Computed values

We ran DFT (r2SCAN) on TaNiAs2 (space group P-3m1) and found that its real dielectric function ε_1(633 nm) is 2.4 and its absorptive part ε_2 of the complex permittivity for 633 nm light is 25. When MgNbRhIr (space group F-43m) is calculated with DFT (r2SCAN), the real dielectric function ε_1(633 nm) is 3.9 and the absorptive part ε_2 of the complex permittivity for 633 nm light is 21. When TiV3W2 (space group P-3m1) is calculated with DFT (r2SCAN), the real dielectric function ε_1(633 nm) is 3.7 and the absorptive part ε_2 of the complex permittivity for 633 nm light is 33. We ran DFT (r2SCAN) on CeRu2P2 (space group I4/mmm) and found that its real dielectric function ε_1(633 nm) is 4.8 and its absorptive part ε_2 of the complex permittivity for 633 nm light is 20. We ran DFT (r2SCAN) on Ag2Au5Zn2In (space group P4/mbm) and found that its real dielectric function ε_1(633 nm) is -22 and its absorptive part ε_2 of the complex permittivity for 633 nm light is 14. When Zr5Ge2Te2 (space group Cmce) is calculated with DFT (r2SCAN), the real dielectric function ε_1(633 nm) is 0.18 and the absorptive part ε_2 of the complex permittivity for 633 nm light is 16. We ran DFT (r2SCAN) on YMgGa (space group P-62m) and found that its real dielectric function ε_1(633 nm) is -2.6 and its absorptive part ε_2 of the complex permittivity for 633 nm light is 28. When LaPd15Bi4 (space group P4/mmm) is calculated with DFT (r2SCAN), the real dielectric function ε_1(633 nm) is -4.6 and the absorptive part ε_2 of the complex permittivity for 633 nm light is 33.